Simulation summary

ordered In0.8Al0.2P0.8As0.2 in Imm2, orthorhombic
functional: PET-OMAD-S (machine-learned potential)
frequency of the lowest Γ-point optical mode (negative values denote imaginary frequencies): 48.83 cm^-1